Computed values

Compound	Space group	Case	Method	Superconducting temperature with 0.05 holes per atom in r2SCAN [K]	Superconducting temperature by anisotropic theory with 0.05 holes per atom in r2SCAN [K]	Electron-phonon coupling λ with 0.05 holes per atom in r2SCAN	Logarithmic mean energy of the phonons that couple with 0.05 holes per atom in r2SCAN [meV]
GaP2	Cmc21	carriers: holes, per-atom: 0.05	r²SCAN	0.0	0.0	0.24	19.9